Ba3Hf2ZrO9 in P-3m1 by MACE-MPA-0 (machine-learned potential) => conventional cell volume 225.8 Å³, number of formula units Z 1
NiAu8 in I4/mmm by AM05 => unit cell volume 292.0 Å³, number of formula units Z 2
CsRbKSb in F-43m by r2SCAN+D3(BJ) => volume of the unit cell (16 atoms) 654.8 Å³
niobium(IV) sulfide in R-3m by r2SCAN+D3(BJ) => unit cell volume (hexagonal axes) 177.3 Å³, number of formula units Z 3
MgPdF4 in Cmmm by PW91 => volume of the unit cell (Z = 2) 155.6 Å³
BaTm2ZnO5 in Pnma by RPBE => volume of the unit cell (Z = 4) 508.0 Å³
Sc2SeS in R-3m by DFT (LDA) => unit cell volume (hexagonal axes) 213.6 Å³, number of formula units Z 3, volume per atom 17.80 Å³
CZGeSe in C2 by DFT-PBEsol => volume of the unit cell (Z = 2) 344.0 Å³